Calculated properties

[r2SCAN+rVV10] orthorhombic NiSi (001) with a cubic NdB6 (111) overlayer: work of separation = 2.14 J/m², shortest distance across = 1.95 Å, contact potential = -0.57 eV
[r2SCAN+U+rVV10] RbScVBr6 (rubidium scandium vanadium bromide) (P-31c, No. 163): quadrupole coupling size (Sc) = 0.142 MHz, highest NQR line (Sc) = 0.031 MHz, field gradient Vzz (V) = -0.027 ×10²¹ V/m², field gradient's asymmetry (V) = 0.00, quadrupole coupling size (V) = 0.034 MHz, highest NQR line (V) = 0.007 MHz
[r2SCAN+rVV10] Y8GeTe3S3 (R-3m): permittivity at 633 nm (ε1) = 1.5, permittivity at 633 nm (ε2) = 10
[r2SCAN] Y4Mg3Au10 (Cmce): states at Fermi level with spin-orbit coupling = 0.43 per eV per atom
[HSE06] Er(OH)3 (P63/m), (10-10) surface, ending in O over 2 H, from the bulk band edges (remark: 4f levels left out): surface electron affinity = 1.1 eV
[r2SCAN+rVV10 shifted to the HSE06 gap] BaPbIn2Br6 (barium lead indium bromide) (R3, No. 146): refractive index at long wavelengths = 2.16, electronic permittivity = 4.68, refractive index at 589 nm = 2.29, birefringence at long wavelengths = 0.016, birefringence at 589 nm = 0.054, Abbe number = 11
[r2SCAN+rVV10] zinc-blende GaP (F-43m): density = 4.16 g/cm³, energy above competing phases = -438 meV/atom, cohesive energy = 3.80 eV/atom; vs experiment: density 4.13 g/cm³ (zincblende, 300 K), cohesive energy 3.677 eV per atom (sphalerite, atomization enthalpy at 298 K, emf)
[r2SCAN] La2AgSi (lanthanum silver silicide) (P21/m, No. 11): bulk modulus = 56 GPa
[r2SCAN+U] Tl3UCl7 (P1): effective density of valence states at 300 K = 9.2e+19 per cm³, distance to the next valence band of its spin = 0.06 eV, distance to the valence top of the other spin = 0.61 eV
[HSE06] CsAcZnO3 (cesium actinium zinc oxide) (P21/m, No. 11): calculated least direct gap = 3.79 eV, calculated band gap with spin-orbit coupling = 3.35 eV, calculated least direct gap with spin-orbit coupling = 3.67 eV
[r2SCAN+rVV10] melt-quenched amorphous Ge19In11Se70 (remark: a learned potential made the glass): density = 4.56 g/cm³
[r2SCAN] scandium fluoride (P6/mmm, No. 191): nearest neighbours (Sc–F) = 2.02 Å
[MN15-L] TiMg2SiN4 (Pmn21, No. 31): calculated band gap = 3.4 eV
[r2SCAN] (100)-oriented lithium orthotantalate surface (P2/c, No. 13), terminated by half a plane of Li over 2 O, from the bulk band edges: surface electron affinity = 0.8 eV
[r2SCAN] Cu6GaSn intermetallic (Pmm2, No. 25): states at the Fermi level per eV per atom of its element (Cu 3d) = 0.10, states at the Fermi level per eV per atom of its element (Ga 4s) = 0.084, states at the Fermi level per eV per atom of its element (Ga 4p) = 0.44, states at the Fermi level per eV per atom of its element (Sn 5s) = 0.082, states at the Fermi level per eV per atom of its element (Sn 5p) = 0.43
[r2SCAN] Ca2Ru2Al (Immm): shear modulus = 38.0 GPa, Young's modulus = 99.4 GPa, Poisson ratio = 0.31, density = 4.92 g/cm³, hydrostatic bulk modulus = 79.7 GPa, universal anisotropy index = 0.47